Calculations on Ba2AuGa4Ge3 (space group P-4m2) with r²SCAN yield an electron occupation of the 4p subshell per gallium atom of 2.2, an occupied Ga 4p band center relative to the Fermi level of -3.81 eV, an electron occupation of the 4s subshell per germanium atom of 1.4, an occupied Ge 4s band center relative to the Fermi level of -8.60 eV, an electron occupation of the 4p subshell per germanium atom of 3.0 and an occupied Ge 4p band center relative to the Fermi level of -3.37 eV. Calculations on tetragonal HfCo2Zn (space group P4/mmm) with r²SCAN yield an electron occupation of the 5d subshell per hafnium atom of 3.4, an occupied Hf 5d band center relative to the Fermi level of -2.87 eV, an electron occupation of the 3d subshell per cobalt atom of 8.0, an occupied Co 3d band center relative to the Fermi level of -2.04 eV, an electron occupation of the 3d subshell per zinc atom of 9.9 and an occupied Zn 3d band center relative to the Fermi level of -7.29 eV. With r²SCAN, we obtain for V2Co3Ga (space group Cmmm) an electron occupation of the 3d subshell per vanadium atom of 3.9, an occupied V 3d band center relative to the Fermi level of -2.31 eV, an electron occupation of the 3d subshell per cobalt atom of 7.8, an occupied Co 3d band center relative to the Fermi level of -2.61 eV, an electron occupation of the 4s subshell per gallium atom of 1.2 and an occupied Ga 4s band center relative to the Fermi level of -7.66 eV. Calculations on monoclinic Rb2ZrCl2F4 (space group C2/m) with r²SCAN yield an electron occupation of the 2p subshell per fluorine atom of 5.6 and an occupied F 2p band centre relative to the VBM of -2.19 eV. Calculations on cubic RhPdAuSn (space group F-43m) with r²SCAN yield an electron occupation of the 4d subshell per rhodium atom of 8.6, an occupied Rh 4d band center relative to the Fermi level of -2.21 eV, an electron occupation of the 4d subshell per palladium atom of 9.4, an occupied Pd 4d band center relative to the Fermi level of -3.24 eV, an electron occupation of the 5d subshell per gold atom of 9.7 and an occupied Au 5d band center relative to the Fermi level of -4.66 eV. With r²SCAN, we obtain for rhombohedral Ti3Nb3Sn2 (space group R32) an electron occupation of the 3d subshell per titanium atom of 2.9, an occupied Ti 3d band center relative to the Fermi level of -1.40 eV, an electron occupation of the 4d subshell per niobium atom of 4.4, an occupied Nb 4d band center relative to the Fermi level of -1.66 eV, an electron occupation of the 5s subshell per tin atom of 1.3 and an occupied Sn 5s band center relative to the Fermi level of -8.33 eV. With r²SCAN, we obtain for triclinic Cd4Te3O11(TeO3) (space group P-1) an electron occupation of the 2p subshell per oxygen atom of 5.1 and an occupied O 2p band centre relative to the VBM of -2.54 eV. With r²SCAN, we obtain for Sr2NiPd3Ga4 (space group P-4m2) an electron occupation of the 3d subshell per nickel atom of 8.9, an occupied Ni 3d band center relative to the Fermi level of -1.62 eV, an electron occupation of the 4d subshell per palladium atom of 9.4, an occupied Pd 4d band center relative to the Fermi level of -3.46 eV, an electron occupation of the 4s subshell per gallium atom of 1.3 and an occupied Ga 4s band center relative to the Fermi level of -6.43 eV. Calculations on MgCo3Ga2 (space group P4/mmm) with r²SCAN yield an electron occupation of the 3d subshell per cobalt atom of 8.0, an occupied Co 3d band center relative to the Fermi level of -1.65 eV, an electron occupation of the 4s subshell per gallium atom of 1.1, an occupied Ga 4s band center relative to the Fermi level of -7.32 eV, an electron occupation of the 4p subshell per gallium atom of 2.5 and an occupied Ga 4p band center relative to the Fermi level of -4.10 eV. Calculations on Sc6Pt5Ag (space group Immm) with r²SCAN yield an electron occupation of the 3d subshell per scandium atom of 1.8, an occupied Sc 3d band center relative to the Fermi level of -2.87 eV, an electron occupation of the 5d subshell per platinum atom of 9.0, an occupied Pt 5d band center relative to the Fermi level of -3.81 eV, an electron occupation of the 4d subshell per silver atom of 9.7 and an occupied Ag 4d band center relative to the Fermi level of -5.62 eV. With r²SCAN+U, we obtain for rhombohedral Zn2FeRh3O8 (space group R-3m) an electron occupation of the 3d subshell per zinc atom of 9.9, an occupied Zn 3d band centre relative to the VBM of -5.96 eV, an electron occupation of the 3d subshell per iron atom of 5.7, an occupied Fe 3d band centre relative to the VBM of -6.87 eV, an electron occupation of the 4d subshell per rhodium atom of 7.3 and an occupied Rh 4d band centre relative to the VBM of -2.37 eV. Calculations on rhombohedral AmSb5O12 (space group R-3m) with r²SCAN yield an electron occupation of the 6d subshell per americium atom of 1.0, an occupied Am 6d band centre relative to the VBM of -4.08 eV, an electron occupation of the 5f subshell per americium atom of 6.2, an occupied Am 5f band centre relative to the VBM of -0.70 eV, an electron occupation of the 5s subshell per antimony atom of 1.0 and an occupied Sb 5s band centre relative to the VBM of -7.78 eV. Calculations on tetragonal SrAg6Si2 (space group P4/mmm) with r²SCAN yield an electron occupation of the 4d subshell per silver atom of 9.8, an occupied Ag 4d band center relative to the Fermi level of -5.02 eV, an electron occupation of the 3p subshell per silicon atom of 3.5 and an occupied Si 3p band center relative to the Fermi level of -3.04 eV. With r²SCAN, we obtain for monoclinic Sr3In3Ga (space group C2/m) an electron occupation of the 4p subshell per gallium atom of 2.6 and an occupied Ga 4p band center relative to the Fermi level of -2.33 eV. With r²SCAN+rVV10, we obtain for triclinic C24H38N6O4P2PdS4 (space group P-1) an electron occupation of the 3p subshell per sulfur atom of 4.4 and an occupied S 3p band centre relative to the VBM of -2.34 eV. Calculations on MgPt2In2 (space group Pmmn) with r²SCAN yield an electron occupation of the 5d subshell per platinum atom of 9.2, an occupied Pt 5d band center relative to the Fermi level of -3.39 eV, an electron occupation of the 5s subshell per indium atom of 1.2, an occupied In 5s band center relative to the Fermi level of -6.09 eV, an electron occupation of the 5p subshell per indium atom of 2.2 and an occupied In 5p band center relative to the Fermi level of -3.56 eV.